Calculated properties

CaHfZrIr2 (I-4m2) was studied in HSE12s, where its volume equals 22.1 Å³/atom.
HfTa3Ir4Sn4 (P-43m) was studied in r2SCAN, with independent particles, where its film's extinction coefficient k at 193 nm equals 2.88, its film's refractive index n at 193 nm equals 1.87 and its thickness for an optical density of 3 at 193 nm equals 36 nm.
Within r²SCAN, SrCaPt (P21/c) is found to have a bulk modulus of 32 GPa.
Within r²SCAN, M'-LuTaO4 (P2/c) (at 600 K) is found to have a frequency below which heat is carried (50%) of 74 cm-1 and a frequency below which heat is carried (90%) of 480 cm-1.
TlNiCrCl6 (P312) was studied in r2SCAN+U+rVV10 shifted to the HSE06 gap, where its onset of direct absorption at 1 per μm equals 3.50 eV, its theoretical onset above band gap equals 0.12 eV, its onset of direct absorption at 10 per μm equals 3.66 eV, its direct absorption at 589 nm equals 0.00 per μm and its efficiency of an ideal solar cell 0.5 μm thick by direct absorption equals 1.3 %.
Within r²SCAN, NbVMo14 (Cmmm) is found to have a formation energy of -0.05 eV/atom.
Within MGGAC, ScTlGeBr6 (P312) (on the lattice of ScTlGeCl6) is found to have a theoretical band gap of 2.42 eV.
MnTa2Se4 (C2/m) was studied in r²SCAN, where its elastic constant (C11) equals 128 GPa, its elastic constant (C12) equals 43.3 GPa, its elastic constant (C13) equals 40.8 GPa, its elastic constant (C22) equals 153 GPa, its elastic constant (C23) equals 63.0 GPa and its elastic constant (C33) equals 164 GPa.
Lu2Ge3O9 (P213) was studied in r2SCANh (remark: without LO-TO splitting), where its highest zone-center phonon frequency equals 874 cm-1.
rock-salt strontium selenide (Fm-3m) was studied in revTPSS, where its elastic constant C33 equals 101 GPa, its elastic constant C44 equals 21.4 GPa and its elastic constant C66 equals 21.4 GPa.
Aluminum on the zinc site in ordered Cd0.75Zn0.25S (P-43m) (in the growth that favours it most) was studied in r2SCAN with HSE06 band edges, where its formation energy with Fermi level in mid gap equals -0.76 eV.
Within r2SCAN+rVV10, TaAs (001) with a Pt2Ge (10-11) overlayer is found to have a shortest distance across of 2.58 Å and a contact potential of 0.84 eV.
Within r²SCAN, Rb2AgSb (Cmcm) is found to have a formation energy of -0.49 eV/atom.
Within r2SCAN+rVV10 shifted to the HSE06 gap, TlCuPuSe3 (Cmcm) is found to have a theoretical onset above band gap of 0.72 eV, an onset of direct absorption at 10 per μm of 1.45 eV, a direct absorption at 589 nm of 32 per μm and an efficiency of an ideal solar cell 0.5 μm thick by direct absorption of 10.0 %.
Within r2SCAN+U+rVV10, Ca3Mn5Cl16 (Cm) is found to have an energy above hull of 29 meV/atom and a density of 2.69 g/cm³.
Zn3Sb4O6F6 (I-43m) was studied in r²SCAN, where its bulk modulus equals 81 GPa.